First-principles data

The (100) surface of Ti6Co7Al16 (Fm-3m) (ending in half a plane of Co over Ti) was studied in DFT-r2SCAN, where its on-site magnetic moment μ of the outermost Ti atoms equals 0.99 μB and its on-site magnetic moment μ of the outermost Co atoms equals 1.26 μB.
Within DFT-r2SCAN, a tetragonal Ti$_2$Cu$_3$(001) slab (P4/nmm) (top layer Cu, then Ti, Cu, Cu and Ti) is found to have an on-site magnetic moment μ of the outermost Ti atoms of 0.45 μB.
The (010) surface of Ca3Fe4V6O24 (P-1) (ending in O over FeO2) was studied in r2SCAN+U, where its on-site magnetic moment μ of the outermost Fe atoms equals 3.77 μB.
a monoclinic Bi$_4$MnS$_7$(010) slab (C2/m) (top layer Bi$_4$MnS$_7$, then Bi$_4$MnS$_7$) was studied in DFT-r2SCAN, where its on-site magnetic moment μ of the outermost Mn atoms equals 4.14 μB.
Within r2SCAN+rVV10, a monoclinic C$_6$H$_8$MnO$_4$(11$\bar{1}$) slab (C2/c) (top layer H, then H and MnHO) is found to have an on-site magnetic moment μ of the outermost Mn atoms of 4.02 μB.
a spinel MnSc$_2$Se$_4$(111) slab (top layer half a plane of Sc, then Mn) was studied in DFT-r2SCAN, where its on-site magnetic moment μ of the outermost Mn atoms equals 4.22 μB.
The (11-20) surface of Sr2BiIrO6 (R-3) (ending in O over O and O) was studied in DFT-r2SCAN, where its on-site magnetic moment μ of the outermost Ir atoms equals 0.72 μB.
Within r2SCAN+rVV10, a cubic AgCr$_2$Te$_4$(111) slab (Fd$\bar{3}$m) (top layer half a plane of Cr, then Ag) is found to have an on-site magnetic moment μ of the outermost Cr atoms of 3.60 μB.
an orthorhombic UTeS(101) slab (Pnma) (top layer Te, then U) was studied in DFT-r2SCAN, where its on-site magnetic moment μ of the outermost U atoms equals 1.89 μB.
a monoclinic Zr$_4$Co$_2$In$_4$Sn(10$\bar{1}$) slab (P2/m) (top layer In, then In) was studied in DFT-r2SCAN, where its on-site magnetic moment μ of the outermost Co atoms equals 0.96 μB.
Within DFT-r2SCAN, a tetragonal Co$_4$Ni(101) slab (I4/m) (top layer half a plane of Ni, then Co) is found to have an on-site magnetic moment μ of the outermost Ni atoms of 0.88 μB and an on-site magnetic moment μ of the outermost Co atoms of 2.08 μB.
Within r2SCAN+U, a monoclinic CaV$_3$O$_8$(001) slab (C2/m) (top layer half a plane of Ca, then O) is found to have an on-site magnetic moment μ of the outermost V atoms of 0.03 μB.